{"formula": "L12 Cu3Au", "sg": "Pm-3m, No. 221", "xc": "MS2", "unit cell volume [Å³]": 50.51, "number of atoms in the cell": 4}
{"formula": "M'-TaGdO4", "xc": "PET-OMat-S (machine-learned potential)", "cell volume (12 atoms) [Å³]": 155.7, "volume per atom [Å³]": 12.97}
{"formula": "Zr5Mg4", "sg": "I4/mmm, No. 139", "xc": "DFT (PBEsol)", "volume of the unit cell (Z = 2) [Å³]": 390.2, "volume per atom [Å³]": 21.68}
{"formula": "PtCs2F6", "sg": "P-3m1, No. 164", "xc": "DFT-LDA", "cell volume [Å³]": 150.5, "number of formula units Z": 1, "volume per atom [Å³]": 16.72}
{"formula": "Cu3Pd3Te8", "sg": "R-3m", "xc": "r2SCAN+rVV10", "cell volume V (hexagonal axes, 42 atoms) [Å³]": 1021}
{"formula": "PtFe8", "sg": "I4/mmm, No. 139", "xc": "EAM (force field)", "unit cell volume (Z = 2) [Å³]": 208.8}
{"formula": "CuPdMgSc", "sg": "F-43m, No. 216", "xc": "r2SCAN meta-GGA", "cell volume V [Å³]": 264.0, "number of formula units Z": 4}
{"formula": "AlB2N3", "sg": "P3m1, No. 156", "xc": "PET-MAD-S 1.6 (machine-learned potential)", "volume of the conventional unit cell [Å³]": 44.30, "number of atoms in the cell": 6}
{"formula": "PdSn2", "sg": "Fm-3m", "xc": "r2SCAN meta-GGA", "unit-cell volume (Z = 4) [Å³]": 272.2}
{"formula": "CuCo2O4", "sg": "P-1", "xc": "r2SCAN+U", "cell volume V (7 atoms) [Å³]": 67.90}
{"formula": "AlGaIn2O6", "sg": "R3, No. 146", "xc": "DFT-LDA", "unit cell volume (hexagonal axes) [Å³]": 315.7, "number of formula units Z": 3}
{"formula": "Ag2F", "sg": "R-3m, No. 166", "xc": "r2SCAN meta-GGA", "conventional cell volume (hexagonal axes, 9 atoms) [Å³]": 133.2}